With r2SCAN+U shifted to the HSE06 gap, we obtain for CrPa(PO4)2 in C2/m, no. 12 a refractive index (589 nm, 63° from c) of 1.75, a refractive index n along [010] at λ = 589 nm of 1.78 and a refractive index at 589 nm for light polarized at 21° to a of 1.84.